DFT results

| Compound | Symmetry | Method | Result |
|---|---|---|---|
| hexagonal La$_4$VOSe$_6$ | P6$_3$mc | r²SCAN shifted to the HSE06 gap | energy at which direct absorption first reaches 1 per micrometre 3.14 eV; theoretical absorption onset energy minus bandgap 0.22 eV; energy at which direct absorption first reaches 10 per micrometre 3.24 eV; α$_{direct}$ at λ = 589 nm 0.00 per μm; ideal solar conversion efficiency of a 0.5 micron thick PV cell without phonon-assisted absorption 3.3 % |
| tetragonal V$_5$CrMn$_4$ | P4/mmm | DFT (r2SCAN) | V 3d projected DOS at the Fermi level (states/eV per V atom) 0.42; Cr 3d projected DOS at the Fermi level (states/eV per Cr atom) 0.23; Mn 3d projected DOS at the Fermi level (states/eV per Mn atom) 0.27 |